{"formula": "WCoAl2", "sg": "P4/mmm", "xc": "DFT-PBEsol", "unit cell volume [Å³]": 52.68, "number of atoms in the cell": 4}
{"formula": "tetragonal BaAuIn3", "sg": "I4mm", "xc": "r2SCAN-L", "volume of the unit cell (Z = 2) [Å³]": 283.6}
{"formula": "half-Heusler MgPtSb", "xc": "TM", "cell volume [Å³]": 244.5, "number of atoms in the cell": 12, "volume per atom [Å³]": 20.37}
{"formula": "monoclinic Mg2SiGeO6", "sg": "C2/m", "xc": "DFT (r2SCAN)", "conventional cell volume [Å³]": 171.9, "number of atoms in the cell": 20}
{"formula": "monoclinic RbNaSiO3", "sg": "P2_1", "xc": "r2SCAN+rVV10", "volume of the conventional unit cell (Z = 2) [Å³]": 172.3}
{"formula": "hexagonal SnMoS4", "sg": "P-6m2", "xc": "PBE+D3(BJ)", "unit cell volume [Å³]": 116.6, "number of formula units Z": 1}
{"formula": "tetragonal SrMg2P2", "sg": "I4/mmm", "xc": "hybrid DFT (HSE06)", "volume of the unit cell [Å³]": 225.3, "number of atoms in the cell": 10}
{"formula": "monoclinic NiSi2S5", "sg": "C2/m", "xc": "r2SCAN+rVV10", "volume of the unit cell (32 atoms) [Å³]": 662.1, "volume per atom [Å³]": 20.69}